Simulation summary

r²SCAN predicts that Nb2AlMo [Fm-3m, No. 225] has a conventional cell volume of 268.3 Å³, a number of atoms in the cell of 16 and a volume per atom of 16.77 Å³.
r²SCAN gives Sr3CdO4 [Pm-3m, No. 221] a conventional cell volume of 129.0 Å³ and a number of atoms in the cell of 8.
r²SCAN predicts that YMg2Al6 [P6/mmm, No. 191] has a unit cell volume (9 atoms) of 174.6 Å³.
LDA gives bismuth-I a volume of the conventional unit cell (hexagonal axes) of 204.1 Å³ and a number of atoms in the cell of 6.
MACE-MPA-0 (machine-learned potential) gives Ni2Cu3 [R-3m] a conventional cell volume (hexagonal axes) of 172.0 Å³ and a number of formula units Z of 3.
r²SCAN predicts that HfMoNiB2 [Imm2] has a cell volume V (10 atoms) of 111.1 Å³ and a volume per atom of 11.11 Å³.
PBEsol predicts that RbSiO [I4/mmm, No. 139] has a unit cell volume of 303.1 Å³ and a number of atoms in the cell of 12.
PBEsol gives MnNi6Al [P4/mmm, No. 123] a cell volume V (Z = 1) of 86.50 Å³.
HSE06 gives Ca2MgAsBi [Cmc21] a volume of the unit cell (Z = 4) of 576.1 Å³.
r²SCAN gives rock-salt LuTe [Fm-3m] a volume of the conventional unit cell of 217.3 Å³, a number of formula units Z of 4 and a volume per atom of 27.16 Å³.
r2SCAN+U gives CsU2(PO4)3 [P2_1/c, No. 14] a cell volume V of 1223 Å³ and a number of formula units Z of 4.
PBEsol gives Ba4Mg4CuAg3 [I4mm] a unit-cell volume (Z = 2) of 712.5 Å³.